First-principles data

Within GW (G0W0 from PBE), rhombohedral Ga5B3P8 (R3m) is found to have a theoretical smallest direct gap of 1.747 eV. Within r²SCAN with spin–orbit coupling, orthorhombic Mn2O3F (Amm2) is found to have a magnetic anisotropy constant of 1.85 MJ/m³ and a magnetic anisotropy energy of 0.36 meV per magnetic atom. the (001) tetragonal AgAlSiSe4 surface (I-4) (a half-occupied layer of Al termination above 2 Se) was studied in r²SCAN+rVV10, where its mean surface energy equals 0.67 J/m², its filled surface states above valence top equals 0.71 eV, its empty surface states below conduction bottom equals 0.13 eV and its mean tensile surface stress averaged over directions equals 0.1 N/m. Within HSE06, tetragonal AuNi2VS4 (P-42m) is found to have a largest spin moment on one atom of 0.913 μB. tetragonal SnPbSi6 (P-42m) was studied in LDA (remark: without LO-TO splitting), where its highest zone-center phonon frequency equals 453 cm-1. Within r2SCAN, a (100) film of HfZrSn2S8 (about 12 Å thick, with Se for the outermost S) is found to have an electron affinity of 5.40 eV. monoclinic C14H12CoN4O2 (C2/c) was studied in r²SCAN+rVV10, where its volume equals 10.1 Å³/atom. Within r2SCAN, orthorhombic Y2Au5Zn5 (Pmmm) is found to have a states at Fermi level with spin-orbit coupling of 0.43 per eV per atom. NbWB (Cmcm) was studied in r2SCAN, where its shear modulus equals 182 GPa, its Young's modulus equals 453 GPa, its Poisson ratio equals 0.24, its density equals 12.3 g/cm³, its hydrostatic bulk modulus equals 292 GPa and its universal anisotropy index equals 0.03. Within r²SCAN+rVV10, orthorhombic Rb2CoFeS4 (Fddd) is found to have a nearest neighbours (Co–S) of 2.20 Å, a nearest neighbours (Fe–S) of 2.21 Å and a nearest neighbours (Rb–S) of 3.40 Å. the (100) tetragonal RhCoP surface (P4/nmm) (t_film = 3.5 Å) was studied in PBEsol, where its surface energy equals 2.20 J/m2. Within r2SCAN, amorphous cobalt-iron-boron (69 at.% Co, 21 at.% Fe and 10 at.% B) (remark: a learned potential made the glass) is found to have a density of 8.354 g/cm³, a mean coordination of 12.415, a mean bond length of 2.475 Å and a formation energy of 0.055 eV/atom.